1. Cu2FeOCl2 [Cmc2_1]: DFT (r2SCAN) T_ord (mean field) 285 K, Θ_CW -265 K